Computed values

r²SCAN+SOC predicts that CrMo2C2 in C2/m (remark: another spin order may be lower) has a total magnetic moment of 2.06 μB per formula unit. DFT-r2SCAN predicts that Cs2MgZn2Te4 in Ibam has a total magnetic moment of 0.00 μB per formula unit.